Computed values

DFT-PBEsol run on InGa2Sb3 [I-4m2, no. 119] finished: ΔE_f = -0.1 eV atom⁻¹